Task: estimate the DFT-r2SCAN result for Ta<sub>4</sub>Ge<sub>2</sub>B<sub>3</sub> [No. 193].
Answer: unit cell volume 241.6 Å³ and number of formula units Z 2

Q: What does DFT-PBE give for Pb<sub>6</sub>S<sub>5</sub>Se [No. 164]?
A: The unit cell volume (Z = 1) is 330.3 Å³.

Q: What does PET-OMat-S (machine-learned potential) give for NiSeO3 [Pnma] (remark: not the ground state)?
A: The unit cell volume is 227.7 Å³ and the number of atoms in the cell is 20.

Task: estimate the DFT-r2SCAN result for MoCo<sub>3</sub>SiGe<sub>3</sub> [No. 1].
Answer: unit cell volume (8 atoms) 102.7 Å³

Q: What does r²SCAN+rVV10 give for Ti2Te3 [P21/m]?
A: The cell volume (Z = 2) is 255.8 Å³.

Task: estimate the TM result for PbSn<sub>4</sub>S<sub>5</sub> [No. 166].
Answer: conventional cell volume (hexagonal axes) 730.3 Å³, number of formula units Z 3 and volume per atom 24.34 Å³

Task: estimate the DFT-PBEsol result for ordered Si<sub>0.5</sub>Ge<sub>0.5</sub> [No. 12].
Answer: conventional cell volume 514.7 Å³, number of atoms in the cell 24 and volume per atom 21.45 Å³

Task: estimate the PET-OMat-S (machine-learned potential) result for Sn<sub>2</sub>Zr<sub>2</sub>CGe<sub>3</sub> [No. 160].
Answer: volume of the conventional unit cell (hexagonal axes, 24 atoms) 604.5 Å³ and volume per atom 25.19 Å³

Q: What does DFT-r2SCAN give for Ba<sub>3</sub>TiS<sub>5</sub> [No. 140]?
A: The conventional cell volume is 1004 Å³ and the number of formula units Z is 4.

Q: What does DFT-PBEsol give for TaOS [No. 31]?
A: The volume of the unit cell (Z = 2) is 91.70 Å³.

Task: estimate the DFT-HSE06 result for Cs<sub>2</sub>LaBiS<sub>4</sub> [No. 10].
Answer: cell volume 252.7 Å³, number of atoms in the cell 8 and volume per atom 31.59 Å³

Q: What does HSEsol give for TlTaSe3 [P63mc]?
A: The volume of the unit cell is 265.9 Å³, the number of formula units Z is 2 and the volume per atom is 26.59 Å³.